First-principles data

SiGe (C2/c) was studied in DFT-LDA, where its cell volume equals 334.5 Å³ and its number of formula units Z equals 8. Within r2SCAN meta-GGA, CaLaVMoO6 (P21) is found to have a unit-cell volume (20 atoms) of 240.4 Å³. BeIn2S4 (I-4, No. 82) was studied in r2SCAN meta-GGA, where its volume of the unit cell (Z = 2) equals 312.8 Å³ and its volume per atom equals 22.34 Å³. Within PET-OMat-S+D3(BJ) (machine-learned potential), wurtzite AlAs (P63mc) is found to have a unit cell volume of 91.02 Å³ and a number of atoms in the cell of 4. CdO4Zn3 (P3m1, No. 156) was studied in DFT (PBE), where its unit-cell volume (8 atoms) equals 107.8 Å³. Within r2SCAN meta-GGA, Li3NdBi2 (P-3m1) is found to have a cell volume V (6 atoms) of 144.9 Å³ and a volume per atom of 24.16 Å³. Within r2SCAN meta-GGA, CsNi(SeH)Se (P21/m) is found to have a conventional cell volume (Z = 2) of 272.6 Å³. AsGdNi (P63/mmc, No. 194) was studied in HSE06 hybrid DFT, where its cell volume equals 110.9 Å³ and its number of atoms in the cell equals 6. Li2Fe2Mo3O12 (Pbcn) was studied in r2SCAN+U, where its unit-cell volume equals 1149 Å³ and its number of formula units Z equals 4. MgNi2Bi4 (Cmcm) was studied in r2SCAN+rVV10, where its volume of the conventional unit cell equals 670.6 Å³, its number of atoms in the cell equals 28 and its volume per atom equals 23.95 Å³. O5Sb2Tl4 (Cm, No. 8) was studied in r2SCAN meta-GGA, where its unit cell volume (Z = 2) equals 520.5 Å³. MgSbTa (P4/nmm, No. 129) was studied in DFT (PBEsol), where its conventional cell volume equals 124.7 Å³ and its number of atoms in the cell equals 6.